Calculated properties

vanadium selenide (V2Se5) (No. 15) | DFT (PBEsol) | average distance d_avg from V to the 6 nearest atoms: 2.447 angstrom